First-principles data

Within r²SCAN, HgMg<sub>4</sub>S<sub>5</sub> in R3m, #160 is found to have a unit cell volume (hexagonal axes) of 700.2 Å³ and a number of formula units Z of 3.
beta′-ZnAg was studied in r²SCAN, where its unit cell volume equals 31.02 Å³ and its number of formula units Z equals 1.
Ti5Ga in Cmmm was studied in HSE, where its unit cell volume equals 198.8 Å³ and its number of formula units Z equals 2.
CdNa in Pmmn, #59 was studied in LDA, where its unit cell volume (Z = 2) equals 88.67 Å³.
Within MS2, Ta<sub>3</sub>YO<sub>9</sub> in P2<sub>1</sub>/m, #11 is found to have a unit cell volume (26 atoms) of 320.6 Å³.
MnV2O4 in I41/a was studied in r²SCAN+U, where its unit cell volume equals 310.5 Å³, its number of formula units Z equals 4 and its volume per atom equals 11.09 Å³.
ZrSe<sub>2</sub> in Pca2<sub>1</sub>, #29 was studied in GGA-PBEsol, where its unit cell volume (12 atoms) equals 269.8 Å³ and its volume per atom equals 22.48 Å³.
Within MEAM (force field), Si<sub>3</sub>C<sub>2</sub> in Cm, #8 (remark: doubtful: it relaxed to a cell whose proportions differ from the given one's by over 8%) is found to have a unit cell volume (Z = 4) of 237.8 Å³.
Within r²SCAN, Cd6SeSTe4 in C2 is found to have a unit cell volume of 693.1 Å³ and a number of formula units Z of 2.
AuScSi in F-43m, #216 was studied in AM05, where its unit cell volume equals 228.4 Å³ and its number of formula units Z equals 4.
EuIO₄Sb₂ in P4/mmm, #123 was studied in MACE-MPA-0 (machine-learned potential), where its unit cell volume equals 145.9 Å³ and its number of atoms in the cell equals 8.
Within HSE, Pt<sub>3</sub>Rh<sub>2</sub>La in Cmmm, #65 is found to have a unit cell volume (12 atoms) of 215.1 Å³.
Rb<sub>2</sub>TeBr<sub>6</sub> in I4/m, #87 was studied in HSE, where its unit cell volume equals 667.7 Å³ and its number of formula units Z equals 2.
NbAgSr<sub>2</sub>O<sub>6</sub> in P2<sub>1</sub>/c, #14 was studied in r²SCAN, where its unit cell volume equals 268.0 Å³, its number of atoms in the cell equals 20 and its volume per atom equals 13.40 Å³.
Within r²SCAN+U+rVV10, MnBa<sub>2</sub>Cl<sub>6</sub> in P2<sub>1</sub>/c, #14 is found to have a unit cell volume (18 atoms) of 497.3 Å³ and a volume per atom of 27.63 Å³.
Within r²SCAN, Ga<sub>2</sub>RhV in P4/nmm, #129 is found to have a unit cell volume of 112.0 Å³ and a number of atoms in the cell of 8.
Within r²SCAN, AlMg<sub>2</sub>B<sub>6</sub> in P6/mmm, #191 is found to have a unit cell volume of 82.08 Å³ and a number of atoms in the cell of 9.
Within rev-vdW-DF2, FO₃STl in R-3m, #166 is found to have a unit cell volume (hexagonal axes, Z = 6) of 707.4 Å³.
Within r²SCAN, ordered Cd<sub>0.75</sub>Hg<sub>0.25</sub>Se in P3m1, #156 is found to have a unit cell volume (8 atoms) of 233.0 Å³ and a volume per atom of 29.13 Å³.
RhMnTe in F-43m, #216 was studied in r²SCAN, where its unit cell volume (12 atoms) equals 231.2 Å³ and its volume per atom equals 19.27 Å³.
Within GGA-PBEsol, Zr<sub>2</sub>SeS in Imma, #74 is found to have a unit cell volume of 295.8 Å³ and a number of formula units Z of 4.
ordered Ga<sub>0.125</sub>Al<sub>0.875</sub>Sb<sub>0.875</sub>As<sub>0.125</sub> in Pmm2, #25 was studied in r²SCAN, where its unit cell volume equals 458.3 Å³ and its number of atoms in the cell equals 16.
Within r²SCAN, SrHOI in P63mc is found to have a unit cell volume of 182.5 Å³ and a number of atoms in the cell of 8.
NiPd6Cu7 in R-3 was studied in r²SCAN, where its unit cell volume (hexagonal axes) equals 544.7 Å³ and its number of formula units Z equals 3.